Simulation summary

ordered Sr0.5Ca0.5O in P4/mmm, No. 123
functional: r2SCAN + SOC
ΔSO: 0.076 eV
valence-band spin splitting: 0.00 meV
linear spin-splitting coefficient for holes: 0.00 eV Å
conduction band spin-splitting energy: 0.00 meV
spin-splitting parameter α of the conduction band: 0.00 eV Å

intermetallic Mg3Pt12Cu in P4/mmm, No. 123
functional: r2SCAN
ε1 at 633 nm: -14
imaginary dielectric function ε2(633 nm): 22

cerium plutonium oxide Ce3PuO8 in Cmmm, No. 65
functional: r2SCAN
E_form: -3.7 eV per atom

Cu3PSe4 in Pmn21, interstitial Cu, in the growth that favours it most
functional: r2SCAN with HSE06 band edges
remark: further charges may be stable
formation energy with the Fermi level at midgap: 1.29 eV